First-principles data

Calculations on BiGa4Au3Ba2 (P-4m2) with r2SCAN yield an energy above the convex hull of 51 meV per atom, an atomization energy per atom of 3.38 eV/atom, a N(EF) of 0.33 per eV per atom, an unrenormalized Sommerfeld coefficient γ0 of 7.9 mJ/(mol K²), a mass density of 9.30 g/cc and an energy of formation including the spin-orbit interaction of -0.582 eV/atom. With r²SCAN+rVV10, we obtain for U3InK3S8 (R-3m) an energy above the convex hull of 46 meV per atom, an atomization energy per atom of 4.80 eV/atom, a N(EF) of 0.27 per eV per atom, an unrenormalized Sommerfeld coefficient γ0 of 9.6 mJ/(mol K²), a mass density of 4.83 g/cc and an energy of formation including the spin-orbit interaction of -1.593 eV/atom. With r2SCAN, we obtain for Cu9Mg2Nd (P6_3/mmc) an energy above the convex hull of 0.0 meV per atom, a N(EF) of 0.37 per eV per atom, an unrenormalized Sommerfeld coefficient γ0 of 10.4 mJ/(mol K²) and a mass density of 7.29 g/cc. Calculations on AuSb3 (R-3m) with r²SCAN+rVV10, harmonic yield an upper-to-lower edge frequency ratio of the lowest phonon band gap (r2SCAN, 1 if no gap) of 1, a r2SCAN zero-point vibrational energy of 17.0 meV per atom and a vibrational entropy S_vib at 298 K (r2SCAN) of 187.6 J/(mol K).